First-principles data

r2SCAN+rVV10 with HSE06 band edges predicts that a PbZrO3 (001)/ZnGa2Te4 (001) heterostructure, coincidence cell 2 has a valence offset (film less substrate) of -1.25 eV and a conduction offset (film less substrate) of 0.746 eV.
r2SCAN+rVV10 with HSE06 band edges predicts that a ZnGa2O4 (100)/monoclinic Ga2O3 (100) heterostructure has a valence offset (film less substrate) of -1.67 eV and a conduction offset (film less substrate) of -1.41 eV.
HSE06 gives a SrHfO3 (010)/Ge (100) heterostructure (remark: this method missed its lab check) a valence offset (film less substrate) of -3.33 eV and a conduction offset (film less substrate) of 1.69 eV. In the lab, the interface of SrHfO3 with Ge shows a valence band offset of 3.27 eV (Ge's edge is the higher).
r2SCAN+rVV10 with HSE06 band edges predicts that a ZrSe2 (0001)/AlP (111)A heterostructure has a valence offset (film less substrate) of -0.21 eV and a conduction offset (film less substrate) of -1.63 eV.
r2SCAN+rVV10 with HSE06 band edges predicts that a Ba3P2O8 (01-15)/BaH2 (011) heterostructure has a valence offset (film less substrate) of -2.23 eV and a conduction offset (film less substrate) of 0.95 eV.
r2SCAN+rVV10 with HSE06 band edges predicts that P63/mmc SrIn2P2(0001) on R-3m KLaTe2(0001) has a valence offset (film less substrate) of -0.39 eV and a conduction offset (film less substrate) of -1.34 eV.
r2SCAN+rVV10 with HSE06 band edges predicts that P21/m Bi2In4S9(001) on Fm-3m CeO2(110) has a valence offset (film less substrate) of 1.75 eV.
r2SCAN+rVV10 with HSE06 band edges predicts that a CaF2 (111)/Si (111) heterostructure has a valence offset (film less substrate) of -4.23 eV and a conduction offset (film less substrate) of 4.14 eV. In the lab, the interface of CaF2 with Si shows a conduction band offset of 2.8 eV (in size, (111) face, average value, photoemission).
r2SCAN+rVV10 with HSE06 band edges gives a Cu2O (111)/ScAl3C3 (0001) heterostructure a valence offset (film less substrate) of -0.892 eV and a conduction offset (film less substrate) of 0.330 eV.
r2SCAN+rVV10 with HSE06 band edges gives a Bi2TeO5 (100)/ZnSe (110) heterostructure a valence offset (film less substrate) of -0.97 eV and a conduction offset (film less substrate) of -0.22 eV.
r2SCAN+rVV10 with HSE06 band edges gives a hexagonal CdS (11-20)/AlF3 (01-12) heterostructure a valence offset (film less substrate) of 4.82 eV and a conduction offset (film less substrate) of -3.74 eV.
r2SCAN+rVV10 with HSE06 band edges predicts that a PbS (100)/TeO2 (101) heterostructure has a valence offset (film less substrate) of 2.79 eV.